According to DFT (r2SCAN), Al₂Ba₃Si₂ [Immm] has a L* of 69, an a* value of 1, a b* value of -4 and a chroma (C*_ab) of 4.